Task: estimate the r2SCAN result for trigonal Hf4AlN5 (P3m1).
Answer: least plasma energy over polarisations 1.01 eV, ratio of the second-greatest to the greatest of the three principal plasma energies 1, share of sunlight that a flat surface absorbs 25 %, transmittance of daylight through a film 10 nm thick 49 %, plasmonic quality −ε1/ε2 at 800 nm 0.00 and reflectance at 800 nm 73 %

Q: What does r2SCAN give for rhombohedral Sc4Ca6Li2O11 (R3m) (wavelength: 555, thickness: 200)?
A: The least plasma energy over polarisations is 0.01 eV, the ratio of the second-greatest to the greatest of the three principal plasma energies is 1, the width of the clear window above the lowest plasmon is 0.00 eV, the reflectance at 555 nm is 6 %, the plasmonic quality −ε1/ε2 at 555 nm is 0.00 and the lightness L* is 34.

Q: What does r2SCAN give for tetragonal In4S5 (I4/m) (wavelength: 633, thickness: 10)?
A: The least plasma energy over polarisations is 3.14 eV, the ratio of the second-greatest to the greatest of the three principal plasma energies is 0.62, the width of the clear window above the lowest plasmon is 0.37 eV, the reflectance at 633 nm is 12 %, the plasmonic quality −ε1/ε2 at 633 nm is 0.00 and the lightness L* is 45.

Q: What does r2SCAN give for CaLaC4 (I41/amd)?
A: The least plasma energy over polarisations is 3.04 eV, the ratio of the second-greatest to the greatest of the three principal plasma energies is 1, the share of sunlight that a flat surface absorbs is 46 %, the transmittance of daylight through a film 200 nm thick is 29 %, the plasmonic quality −ε1/ε2 at 555 nm is 0.00 and the reflectance at 555 nm is 18 %.

Q: What does r2SCAN+rVV10 give for HfSBr (R3m)?
A: The least plasma energy over polarisations is 0.39 eV, the ratio of the second-greatest to the greatest of the three principal plasma energies is 1, the share of sunlight that a flat surface absorbs is 76 %, the transmittance of daylight through a film 10 nm thick is 67 %, the plasmonic quality −ε1/ε2 at 633 nm is 0.00 and the reflectance at 633 nm is 25 %.

Q: What does r2SCAN give for tetragonal Bi3Sm8O9 (I-4m2)?
A: The least plasma energy over polarisations is 0.01 eV, the ratio of the second-greatest to the greatest of the three principal plasma energies is 1, the share of sunlight that a flat surface absorbs is 53 %, the transmittance of daylight through a film 10 nm thick is 94 %, the plasmonic quality −ε1/ε2 at 633 nm is 0.00 and the reflectance at 633 nm is 49 %.

Q: What does r2SCAN give for MgSc6S8 (Fm-3m)?
A: The least plasma energy over polarisations is 4.64 eV, the ratio of the second-greatest to the greatest of the three principal plasma energies is 1, the share of sunlight that a flat surface absorbs is 53 %, the transmittance of daylight through a film 200 nm thick is 26 %, the plasmonic quality −ε1/ε2 at 555 nm is 0.00 and the reflectance at 555 nm is 2 %.

Q: What does r2SCAN give for trigonal Zr3Li2N4 (P-3m1)?
A: The least plasma energy over polarisations is 0.62 eV, the ratio of the second-greatest to the greatest of the three principal plasma energies is 1, the share of sunlight that a flat surface absorbs is 62 %, the transmittance of daylight through a film 10 nm thick is 44 %, the plasmonic quality −ε1/ε2 at 633 nm is 0.00 and the reflectance at 633 nm is 30 %.